Computed values

Formula & Symmetry & Theory & Result \\
\hline
tetragonal VPd₆Sn & P4/mmm & r²SCAN & unit cell volume (Z = 1) 122.4 Å³ \\
rock-salt niobium nitride & - & GGA-PBE & cell volume V (Z = 4) 87.22 Å³ \\
B20 cobalt monosilicide & P2₁3 & AM05 & unit cell volume 83.89 Å³; number of formula units Z 4; volume per atom 10.49 Å³ \\
HoAg2Tl & Fm-3m & GGA-PBEsol & cell volume (16 atoms) 328.2 Å³ \\
face-centered cubic titanium & - & GGA-PBEsol & cell volume V (4 atoms) 66.30 Å³ \\
rhombohedral Li₂PbTeO₆ & R3 & SevenNet-l3i5 (machine-learned potential) & unit cell volume (hexagonal axes) 343.0 Å³; number of formula units Z 3; volume per atom 11.43 Å³ \\
MgZn4O5 & P3m1 & HSE & unit cell volume 238.4 Å³; number of formula units Z 2 \\
CaPtAl & P4/nmm & GGA-PBEsol & cell volume V 123.7 Å³; number of formula units Z 2 \\
HgCd3S3Se & P3m1 & SevenNet-0 (machine-learned potential) & unit-cell volume (8 atoms) 218.6 Å³ \\
Cd2ZnCl6 & P-3m1 & PET-MAD-S 1.6+D3(BJ) (machine-learned potential) & unit cell volume (9 atoms) 211.1 Å³; volume per atom 23.46 Å³ \\
rhombohedral TaSi₆CGe₆ & R3m & GGA-PBEsol & volume of the conventional unit cell (hexagonal axes) 830.1 Å³; number of formula units Z 3; volume per atom 19.76 Å³ \\
Pd2Ni & I4/mmm & GGA-PBEsol & cell volume V 79.69 Å³; number of atoms in the cell 6 \\